Calculated properties

Task: estimate the DFT-r2SCAN result for the zirconium ruthenium osmium telluride Zr<sub>8</sub>Ru<sub>7</sub>OsTe<sub>8</sub> [F-43m].
Answer: formation energy -0.79 eV/atom

Q: What does DFT-r2SCAN give for Mg2Pd13 [P-1]?
A: The 4d orbital population per Pd atom (occupied states) is 9.4 and the barycentre of the filled part of the Pd 4d band referenced to the Fermi energy is -2.48 eV.

Task: estimate the DFT-HSE06 result for the niobium vanadium telluride NbVTe<sub>4</sub> [P2/m].
Answer: calculated E<sub>gap</sub> 0.00 eV

Task: estimate the DFT-r2SCAN result for the magnesium titanium carbide MgTi<sub>3</sub>C [Pm-3m].
Answer: formation energy -0.39 eV/atom